Calculated properties

compound	symmetry	system	theory	result
half-Heusler VCoSn	F-43m	at 300 K	r2SCAN	force from third-order IFCs as % of that from second-order IFCs at classical thermal displacements 14; % of heat-carrying phonon scattering from 4ph processes 8; percentage contribution of tunneling to thermal conductivity 1
BaAl2S4	No. 97	calculated at 300 K	r2SCAN+rVV10	force from third-order IFCs as % of that from second-order IFCs at classical thermal displacements 17; % of heat-carrying phonon scattering from 4ph processes 7; percentage contribution of tunneling to thermal conductivity 2
NaAl(CO3)(OH)2	No. 74	calculated at 300 K	r2SCAN	force from third-order IFCs as % of that from second-order IFCs at classical thermal displacements 14; % of heat-carrying phonon scattering from 4ph processes 15; percentage contribution of tunneling to thermal conductivity 9
Cu2MnCr3Se8	No. 166	calculated at 600 K	r2SCAN	force from third-order IFCs as % of that from second-order IFCs at classical thermal displacements 27; % of heat-carrying phonon scattering from 4ph processes 12; percentage contribution of tunneling to thermal conductivity 5
Sr-åkermanite (Sr2MgSi2O7)	No. 113	calculated at 300 K	r2SCAN	force from third-order IFCs as % of that from second-order IFCs at classical thermal displacements 14; % of heat-carrying phonon scattering from 4ph processes 9; percentage contribution of tunneling to thermal conductivity 17
Fe2P2O7	No. 14	calculated at 300 K	r2SCAN+U	force from third-order IFCs as % of that from second-order IFCs at classical thermal displacements 13
Li3Sr2TaN4	No. 58	calculated at 300 K	r2SCAN	force from third-order IFCs as % of that from second-order IFCs at classical thermal displacements 16; % of heat-carrying phonon scattering from 4ph processes 13; percentage contribution of tunneling to thermal conductivity 18
MgCdS2	No. 8	calculated at 300 K	r2SCAN	force from third-order IFCs as % of that from second-order IFCs at classical thermal displacements 22; % of heat-carrying phonon scattering from 4ph processes 14; percentage contribution of tunneling to thermal conductivity 1
Ti5Ge4	No. 62	calculated at 300 K	r2SCAN	force from third-order IFCs as % of that from second-order IFCs at classical thermal displacements 14; % of heat-carrying phonon scattering from 4ph processes 4; percentage contribution of tunneling to thermal conductivity 6
Li2GeF6	No. 136	calculated at 300 K	r2SCAN	force from third-order IFCs as % of that from second-order IFCs at classical thermal displacements 17; % of heat-carrying phonon scattering from 4ph processes 12; percentage contribution of tunneling to thermal conductivity 14
LaCuSeS	No. 14	calculated at 300 K	r2SCAN	force from third-order IFCs as % of that from second-order IFCs at classical thermal displacements 20; % of heat-carrying phonon scattering from 4ph processes 15; percentage contribution of tunneling to thermal conductivity 13
AgCoCr4Se8	F-43m	at 300 K	r2SCAN	force from third-order IFCs as % of that from second-order IFCs at classical thermal displacements 19; % of heat-carrying phonon scattering from 4ph processes 6; percentage contribution of tunneling to thermal conductivity 3
MgMn(SeO4)2	No. 119	calculated at 300 K	r2SCAN+U	force from third-order IFCs as % of that from second-order IFCs at classical thermal displacements 16; % of heat-carrying phonon scattering from 4ph processes 17; percentage contribution of tunneling to thermal conductivity 29
Be2Ge2AsP3	No. 5	calculated at 300 K	r2SCAN	force from third-order IFCs as % of that from second-order IFCs at classical thermal displacements 15; % of heat-carrying phonon scattering from 4ph processes 5; percentage contribution of tunneling to thermal conductivity 0.00
CsYHgSe3	No. 63	calculated at 300 K	r2SCAN+rVV10	force from third-order IFCs as % of that from second-order IFCs at classical thermal displacements 23; % of heat-carrying phonon scattering from 4ph processes 14; percentage contribution of tunneling to thermal conductivity 9
AlVO4	No. 2	calculated at 300 K	r2SCAN	force from third-order IFCs as % of that from second-order IFCs at classical thermal displacements 13; % of heat-carrying phonon scattering from 4ph processes 7; percentage contribution of tunneling to thermal conductivity 8
MnThTe3	No. 63	calculated at 300 K	r2SCAN+rVV10	force from third-order IFCs as % of that from second-order IFCs at classical thermal displacements 19; % of heat-carrying phonon scattering from 4ph processes 16; percentage contribution of tunneling to thermal conductivity 15
Ti2GeSi3	No. 59	calculated at 300 K	r2SCAN	force from third-order IFCs as % of that from second-order IFCs at classical thermal displacements 14; % of heat-carrying phonon scattering from 4ph processes 6; percentage contribution of tunneling to thermal conductivity 1
CaNb2O6	No. 12	calculated at 300 K	r2SCAN	force from third-order IFCs as % of that from second-order IFCs at classical thermal displacements 14; % of heat-carrying phonon scattering from 4ph processes 6; percentage contribution of tunneling to thermal conductivity 5
PbThI6	No. 163	calculated at 300 K	r2SCAN+rVV10	force from third-order IFCs as % of that from second-order IFCs at classical thermal displacements 25; % of heat-carrying phonon scattering from 4ph processes 20; percentage contribution of tunneling to thermal conductivity 35
sodalite-type Li4Be3(PO4)3Cl	-	calculated at 300 K	r2SCAN	force from third-order IFCs as % of that from second-order IFCs at classical thermal displacements 14; % of heat-carrying phonon scattering from 4ph processes 6; percentage contribution of tunneling to thermal conductivity 4
Y2CoPdO6	No. 14	calculated at 600 K	r2SCAN+U	force from third-order IFCs as % of that from second-order IFCs at classical thermal displacements 22; % of heat-carrying phonon scattering from 4ph processes 12; percentage contribution of tunneling to thermal conductivity 23
Ga2Al2Sb2O9	No. 55	calculated at 300 K	r2SCAN	force from third-order IFCs as % of that from second-order IFCs at classical thermal displacements 14; % of heat-carrying phonon scattering from 4ph processes 18; percentage contribution of tunneling to thermal conductivity 9
Ca6MnO8	Fm-3m	at 300 K	r2SCAN+U	force from third-order IFCs as % of that from second-order IFCs at classical thermal displacements 15; % of heat-carrying phonon scattering from 4ph processes 4; percentage contribution of tunneling to thermal conductivity 5